Hf5PdSn3 (P63/mcm) was studied in DFT-r2SCAN, where its maximum ρλ over the transport axes equals 35.1 ×10⁻¹⁶ Ω m².
AlSb (aluminium antimonide) (P63/mmc) (under biaxial strain of +1% in the (0001) plane) was studied in HSEsol, where its minimum optical phonon frequency ω_min at the Γ point (imaginary modes negative) equals 109.7 cm-1.
Within DFT-r2SCAN, TaPd2Pt8 (C2/m) is found to have an imaginary dielectric function ε_2 (interband only) at 0.5 eV of 161, an imaginary dielectric function ε_2 (interband only) at 0.75 eV of 101, an imaginary dielectric function ε_2 (interband only) at 1 eV of 75, an imaginary dielectric function ε_2 (interband only) at 1.25 eV of 63, an imaginary dielectric function ε_2 (interband only) at 1.5 eV of 46 and an imaginary dielectric function ε_2 (interband only) at 2 eV of 26.
the LaAlO3(110) [Pm-3m]/La2Zr2O7(110) [Fd-3m] interface was studied in r²SCAN+rVV10 with HSE06 band edges, where its valence band offset of LaAlO3 with respect to La2Zr2O7 equals -0.03 eV and its conduction band offset of LaAlO3 with respect to La2Zr2O7 equals -0.71 eV.
Within r²SCAN+rVV10, K3H(CO3) (R-3c) is found to have a self-trapping energy E_ST of a hole of 0.35 eV and a depth of the in-gap state of the self-trapped hole of 1.09 eV.
Within DFT-r2SCAN, SrYRh2 (P4/mmm) is found to have a strontium electric field gradient (V_zz) of -4.10 ×10²¹ V/m², a Sr quadrupolar asymmetry parameter η_Q of 0.00, an absolute value of the nuclear quadrupole coupling constant of strontium of 30.2 MHz, a highest Sr NQR frequency of 5.04 MHz, an yttrium electric field gradient (V_zz) of 2.36 ×10²¹ V/m² and an Y quadrupolar asymmetry parameter η_Q of 0.00.
Co5Al (P-62m) (+2% equibiaxial strain in (0001), other strain components zero) was studied in DFT-PBEsol, where its density of electronic states g(E) within roughly 0.2 eV on either side of the Fermi level equals 1.261 states/eV per atom, its DOS spin polarization near E_F equals -62.51 %, its largest local magnetic moment (spin contribution) equals 1.438 μB, its magnetocrystalline anisotropy energy (MAE, easy axis positive) equals 0.032 meV per atom, its magnetocrystalline anisotropy constant K (K > 0 for an easy axis) equals 0.460 MJ/m³ and its orbital magnetic moment of the most magnetic element equals 0.076 μB.
Within r²SCAN with HSE06 band edges, La_Ca in Ca2V2O7 (calcium pyrovanadate) (C2/m) (remark: further charges may be stable) is found to have a ZPL for capture of a valence-band hole (initial charge state 0) of 3.61 eV, a d_FC (hole capture, initial charge state 0) of 0.89 eV, a mean phonon energy E_ph for capture of a hole by the 0 charge state of 91 meV, a lower bound on the Huang–Rhys factor S for hole capture in charge state 0 of 9.7, a classical NMP hole-capture barrier (initial charge state 0) of 2.10 eV and an emission maximum assuming radiative hole capture by a center of charge 0 of 2.73 eV.
Rb2HfBr4I2 (C2/m) (-1.2% uniaxial strain parallel to [010]) was studied in DFT-PBEsol, where its minimum optical phonon frequency ω_min at the Γ point (imaginary modes negative) equals 18.83 cm-1, its direction-averaged optical dielectric constant equals 3.767 and its static refractive index n(0) averaged over directions equals 1.941.
Within r²SCAN with HSE06 band edges, N_O in BaTe4O9 (C2/c) (8f (0.01, 0.5, 0.06), growth conditions giving the lowest defect formation energy) (remark: further charges may be stable) is found to have an energy of formation for net charge +2 with the electron chemical potential at the VBM of 1.46 eV, an energy of formation for net charge +1 with the electron chemical potential at the VBM of 3.26 eV and an energy of formation for net charge -1 with the electron chemical potential at the VBM of 4.74 eV.
Ca3Al2Si3 (Cmcm) was studied in DFT-r2SCAN, where its incompressibility equals 50 GPa.
Within r²SCAN+U, NiV2O6 (nickel(II) metavanadate) (Amm2) is found to have a nickel electric field gradient (V_zz) of 5.21 ×10²¹ V/m², a Ni quadrupolar asymmetry parameter η_Q of 0.08, an absolute value of the nuclear quadrupole coupling constant of nickel of 20.4 MHz and a highest Ni NQR frequency of 10.2 MHz.
Hf2Fe2BeSiH2 (C2/m) was studied in DFT-PBEsol, where its G equals 73 GPa and its Young's modulus equals 192 GPa.
Within DFT-r2SCAN, Ba3EuRu2O9 (P63/mmc) is found to have a theoretical electronic band gap of 0.00 eV.
a FeCo(110) [Pm-3m]/InSe(0001) [P-6m2] junction was studied in r²SCAN+rVV10 (remark: this method failed a lab check: work of separation), where its W_sep equals 1.11 J/m2.
ordered AlP0.2As0.8 (Imm2) (in the unit cell of Ga5PAs4) was studied in HSE03, where its theoretical electronic band gap equals 1.92 eV.
Within DFT-r2SCAN, HfTaCo (Ima2) is found to have a density of states at the Fermi level of 0.92 per eV per atom.
Ga2V2S5 (P-3m1) was studied in DFT-HSE06, where its theoretical minimum direct band gap equals 1.62 eV.
Rh3Zn (C2/m) was studied in DFT-r2SCAN, where its zinc electric field gradient (V_zz) equals 2.64 ×10²¹ V/m², its Zn quadrupolar asymmetry parameter η_Q equals 0.20, its absolute value of the nuclear quadrupole coupling constant of zinc equals 7.78 MHz and its highest Zn NQR frequency equals 2.31 MHz.
Ti3Ag3Au (Cmcm) was studied in DFT-PBEsol, where its mean bond length at the Ag site for 10-fold coordination equals 2.821 Å.
Tl3Cr2Cl7 (I4/mmm) was studied in DFT-HSE06, where its theoretical electronic band gap equals 0.00 eV.
double perovskite Cs2NaScF6 was studied in DFT-r2SCAN, where its incompressibility equals 41 GPa.
Sc2VIr5B2 (P4/mbm) was studied in DFT-r2SCAN, where its scandium electric field gradient (V_zz) equals -0.67 ×10²¹ V/m², its Sc quadrupolar asymmetry parameter η_Q equals 0.61, its absolute value of the nuclear quadrupole coupling constant of scandium equals 3.55 MHz, its highest Sc NQR frequency equals 0.731 MHz, its vanadium electric field gradient (V_zz) equals -0.88 ×10²¹ V/m² and its V quadrupolar asymmetry parameter η_Q equals 0.00.
Within B3LYP, Ba7InTa16O48 (Cm) is found to have a calculated density of 6.83 g/cm3 and a formation energy with respect to competing phases of 22 meV per atom.
Ce(CN2)Br (P21/m) was studied in DFT-HSE06, where its theoretical electronic band gap equals 4.19 eV.
CaRuIrSi2 (I-4m2) was studied in DFT-r2SCAN, where its silicon electric field gradient (V_zz) equals 1.85 ×10²¹ V/m² and its Si quadrupolar asymmetry parameter η_Q equals 0.38.
ordered Sr0.5Ca0.5PdGa2 (Amm2) was studied in DFT-r2SCAN, where its 11 component of the elastic stiffness tensor in Voigt notation equals 82.9 GPa, its 12 component of the elastic stiffness tensor in Voigt notation equals 70.9 GPa, its 13 component of the elastic stiffness tensor in Voigt notation equals 26.7 GPa, its 22 component of the elastic stiffness tensor in Voigt notation equals 127 GPa, its 23 component of the elastic stiffness tensor in Voigt notation equals 43.5 GPa and its 33 component of the elastic stiffness tensor in Voigt notation equals 61.8 GPa.
Mg_Sb in Sb2S3 (antimony(III) sulfide) (P-1) (most favourable growth environment for this defect, position 2i, (x, y, z) = (0.39, 0.37, 0.83)) was studied in r²SCAN+rVV10 with HSE06 band edges, where its defect formation energy at mid-gap equals 1.40 eV.
Within HSE06 + SOC, mobile holes (h⁺) in Na2O2 (disodium peroxide) (P-62m) is found to have a peak thermoelectric power factor per relaxation time at 300 K of 15 ×10¹⁰ W/(m K² s), a peak thermoelectric power factor per relaxation time at 600 K of 30 ×10¹⁰ W/(m K² s) and a peak thermoelectric power factor per relaxation time at 900 K of 38 ×10¹⁰ W/(m K² s).
Ca2IrGa6 (C2/m) was studied in DFT-r2SCAN, where its average volume per atom equals 18.6 A^3/atom.
the YAlO3(100) [Pnma]/NaAlF4(010) [Cmcm] interface was studied in r²SCAN+rVV10 with HSE06 band edges, where its valence band offset of YAlO3 with respect to NaAlF4 equals 3.19 eV and its conduction band offset of YAlO3 with respect to NaAlF4 equals 1.26 eV.
Within DFT-HSE06, Sr3BN3 (P63/m) is found to have a theoretical electronic band gap of 1.59 eV.